First-principles data

ZrNbGe (I4/mmm) by isotropic Eliashberg theory in r²SCAN -> superconducting temperature by isotropic Eliashberg theory in r2SCAN 0.1 K